Computed values

cubic Si(111)/rhombohedral MoS2(0001) stack, lattice match 2; r2SCAN+rVV10; interface separation energy 0.381 J/m^2; shortest film–substrate distance 2.46 Å; potential step due to the interface dipole -0.590 eV
monoclinic InTaO4(010)/trirutile MgTa2O6(101) stack; r2SCAN+rVV10; interface separation energy 1.35 J/m^2; shortest film–substrate distance 2.00 Å; potential step due to the interface dipole 0.386 eV
orthorhombic TiSi(210)/cubic Laves phase YNi2(100) stack; r2SCAN+rVV10; interface separation energy 3.13 J/m^2; shortest film–substrate distance 2.29 Å; ΔΦ (TiSi relative to YNi2) 0.483 eV
Cmcm Gd3NbO7(100) on F-43m ZnTe(110); r2SCAN+rVV10; interface separation energy 1.00 J/m^2; shortest film–substrate distance 1.94 Å
cubic ZrMo2(111)/orthorhombic PbO(100) stack; r2SCAN+rVV10 (remark: this method failed a lab check: work of separation); interface separation energy 1.71 J/m^2
Cd(0001) on PdSi(011); r2SCAN+rVV10; work of interfacial separation per unit area 1.42 J/m^2; adhesion energy W_ad (capped at twice the metal's surface energy) 0.92 J/m^2; wetting angle 0 degrees; interface distance d_int 2.02 Å
C2/m CuNbO3(021) on Pnma Ca2Si(001); r2SCAN+rVV10; interface separation energy 2.12 J/m^2; shortest film–substrate distance 1.77 Å; potential step due to the interface dipole 2.31 eV
L10 NbIr(100)/cubic Mg2Ge(111) stack; r2SCAN+rVV10 (remark: this method failed a lab check: work of separation); interface separation energy 3.02 J/m^2
cubic YB12(100)/pyroxene-type BiGaO3(001) stack; r2SCAN+rVV10 (remark: this method failed a lab check: work of separation); interface separation energy 1.94 J/m^2
Fm-3m CaF2(110) on P-4m2 HgCdTe2(100) [zincblende (110)]; r2SCAN+rVV10; interface separation energy 0.251 J/m^2; shortest film–substrate distance 2.27 Å; potential step due to the interface dipole -1.14 eV
fcc Au(111)/tetragonal Bi2O2Se(103) stack; r2SCAN+rVV10 (remark: this method failed a lab check: work of separation); interface separation energy 0.961 J/m^2
tetragonal RbN3(112)/TiO2(100) [P42/mnm] stack; r2SCAN+rVV10; interface separation energy 0.577 J/m^2; shortest film–substrate distance 2.24 Å; potential step due to the interface dipole -2.26 eV
fcc Pt(100)/hexagonal NiSb(10-11) stack; r2SCAN+rVV10; interface separation energy 3.91 J/m^2; shortest film–substrate distance 2.51 Å; ΔΦ (Pt relative to NiSb) 1.34 eV
C15 YRh2(100)/tetragonal Fe2B(001) stack; r2SCAN+rVV10; interface separation energy 4.35 J/m^2; shortest film–substrate distance 2.08 Å; ΔΦ (YRh2 relative to Fe2B) -1.10 eV
tetragonal MoO2(100)/cubic CdTe(110) stack; r2SCAN+rVV10 (remark: this method failed a lab check: work of separation); interface separation energy 0.165 J/m^2
cubic VN(100)/rhombohedral Sb2Te3(0001) stack; r2SCAN+rVV10 (remark: this method failed a lab check: work of separation); interface separation energy 0.520 J/m^2
P63/mmc BN(0001) on R-3m CdCl2(0001); r2SCAN+rVV10; interface separation energy 0.258 J/m^2; shortest film–substrate distance 3.38 Å; potential step due to the interface dipole -0.0352 eV
rhombohedral KNdS2(0001)/hexagonal MoTe2(0001) stack, lattice match 2; r2SCAN+rVV10; interface separation energy 0.214 J/m^2; shortest film–substrate distance 3.46 Å; potential step due to the interface dipole -1.89 eV
tetragonal Ba2Nb5O9(001)/cubic CdSe(110) stack; r2SCAN+rVV10 (remark: this method failed a lab check: work of separation); interface separation energy 0.676 J/m^2
Pm-3n W(110) on Pm-3m Ca3SnO(110); r2SCAN+rVV10 (remark: this method failed a lab check: work of separation); interface separation energy 2.36 J/m^2
fcc Cu(100)/tetragonal Ti4O5(001) stack; r2SCAN+rVV10; interface separation energy 1.80 J/m^2; shortest film–substrate distance 2.35 Å; ΔΦ (Cu relative to Ti4O5) 2.54 eV
hexagonal NbN(10-10)/cubic HfB12(110) stack; r2SCAN+rVV10; interface separation energy 3.47 J/m^2; shortest film–substrate distance 1.49 Å; ΔΦ (NbN relative to HfB12) 0.70 eV
tetragonal SrNb4O6(001)/hexagonal WC(10-10) stack, lattice match 2; r2SCAN+rVV10; interface separation energy 1.73 J/m^2; shortest film–substrate distance 2.25 Å; ΔΦ (SrNb4O6 relative to WC) -2.22 eV
K(110) on Ta-terminated Ta2N(10−11); r2SCAN+rVV10; work of interfacial separation per unit area 1.19 J/m^2; adhesion energy W_ad (capped at twice the metal's surface energy) 0.265 J/m^2; wetting angle 0 degrees; interface distance d_int 2.22 Å
P63/mmc InSe(0001) on Immm Na2PtO2(001); r2SCAN+rVV10; interface separation energy 0.34 J/m^2; shortest film–substrate distance 2.95 Å; potential step due to the interface dipole 1.33 eV
tetragonal AlGaAs2(001) [zincblende (100)]/cubic NaCl(100) stack; r2SCAN+rVV10; interface separation energy 0.402 J/m^2; shortest film–substrate distance 2.94 Å; potential step due to the interface dipole 1.06 eV
Fm-3m MgO(100) on I4/mmm Bi2O2Te(103); r2SCAN+rVV10; interface separation energy 0.55 J/m^2; shortest film–substrate distance 2.18 Å; potential step due to the interface dipole -0.44 eV
cubic Ir(110)/α-W(110) stack; r2SCAN+rVV10; interface separation energy 6.19 J/m^2; shortest film–substrate distance 2.53 Å; ΔΦ (Ir relative to W) 0.0215 eV
TiO2(100) [P42/mnm]/cubic LaP(100) stack; r2SCAN+rVV10; interface separation energy 0.58 J/m^2; shortest film–substrate distance 2.50 Å; potential step due to the interface dipole 1.08 eV
α-Ta(111)/rhombohedral AlF3(0001) stack, lattice match 4; r2SCAN+rVV10 (remark: this method failed a lab check: work of separation); interface separation energy 1.78 J/m^2
P-31m InSiTe3(0001) on P63mc CdS(10-10); r2SCAN+rVV10; interface separation energy 0.349 J/m^2; shortest film–substrate distance 3.15 Å; potential step due to the interface dipole -0.852 eV
rhombohedral RbTbS2(10-14)/cubic BaSnO3(110) stack; r2SCAN+rVV10; interface separation energy 0.826 J/m^2; shortest film–substrate distance 2.26 Å; potential step due to the interface dipole -0.130 eV